At the r²SCAN+rVV10 level, V8N (100) [P42/mnm]/LaAlO3 (11-20) [R-3c] (remark: this method failed a lab check: work of separation) shows an interfacial work of separation of 2.59 J m⁻². According to r²SCAN+rVV10, BaTiO3 (110) [P4mm]/Ge (110) [Fd-3m], coincidence cell 3 has an interfacial work of separation of 1.09 J m⁻², a shortest interfacial contact distance of 1.86 Å and a potential step due to the interface dipole of -1.25 eV. At the r²SCAN+rVV10 level, Pbcn MgTe2O5(001) on F-43m InAs(110) shows an interfacial work of separation of 0.31 J m⁻², a shortest interfacial contact distance of 2.28 Å and a potential step due to the interface dipole of -0.68 eV. At the r²SCAN+rVV10 level, CuSe2 (010) [Pnnm]/TaO2 (100) [P42/mnm] shows an interfacial work of separation of 1.34 J m⁻², a shortest interfacial contact distance of 2.35 Å and a work function difference (CuSe2 minus TaO2) of 0.46 eV. At the r²SCAN+rVV10 level, Co (111) [Fm-3m]/Ga (001) [Cmce] shows an interfacial work of separation of 2.97 J m⁻², a shortest interfacial contact distance of 2.45 Å and a work function difference (Co minus Ga) of 0.85 eV. According to r²SCAN+rVV10, Sc2Se3 (001) [Fddd]/SnTe (110) [Fm-3m] has an interfacial work of separation of 0.475 J m⁻², a shortest interfacial contact distance of 2.97 Å and a potential step due to the interface dipole of 0.304 eV. According to r²SCAN+rVV10, Si3N4 (10-10) [P63/m]/GeTe (100) [Fm-3m] has an interfacial work of separation of 1.45 J m⁻², a shortest interfacial contact distance of 1.99 Å and a potential step due to the interface dipole of 2.19 eV. According to r²SCAN+rVV10, CrB (010) [Cmcm]/KErS2 (10-14) [R-3m] (remark: this method failed a lab check: work of separation) has an interfacial work of separation of 1.56 J m⁻².